First-principles data

Ba2U3S9 [C2/c]
functional: r2SCAN+rVV10
net moment per formula unit: 0.00 μB

Fe3NiCo2 [#12]
functional: WC
remark: another spin order may be lower
magnetic moment: 11.70 μB per formula unit

Ba3FeSn2O9 [P-3m1]
functional: r2SCAN+rVV10
total spin moment per formula unit: 4.00 μB

VMgCaI6 [#149]
functional: vdW-DF-cx
remark: another spin order may be lower
magnetic moment per formula unit: 3.00 μB

Ga5Os2Si [#35]
functional: r2SCAN
total magnetic moment per formula unit: 0.00 μB

cubic antiperovskite AgMn3N
functional: PBE
total magnetic moment: 0.00 μB per formula unit

Ta2AgRbO6 [#160]
functional: r2SCAN
total magnetic moment per formula unit: 0.00 μ_B

GeSe3 [#11]
functional: r2SCAN+rVV10
total magnetic moment per formula unit: 0.00 μB